Simulation summary

Q: What does a learned potential, harmonic, on a structure that the potential relaxed and DFT didn't give for orthorhombic ordered Rb0.5K0.5NbN2 (Pbca)?
A: The zero-point energy by a learned potential is 60.2 meV per atom and the vibrational entropy at 298 K by a learned potential is 102.0 J/(mol K).